Calculated properties

When praseodymium metaborate (PrB3O6) (C2/c) (temperature: 300) is calculated with Boltzmann equation in r2SCAN, the lattice thermal conductivity (κxx + κyy + κzz)/3 at 300 K (r2SCAN, BTE) is 5.74 W/mK, the lowest directional κL at 300 K (r2SCAN) is 3.35 W/mK, the lattice thermal conductivity anisotropy κ_max/κ_min at 300 K (r2SCAN) is 3.0, the mean relative phonon linewidth at 300 K (r2SCAN) is 1.6 % and the wave-like tunneling fraction of the lattice thermal conductivity at 300 K from the Boltzmann transport equation with r2SCAN is 7 %.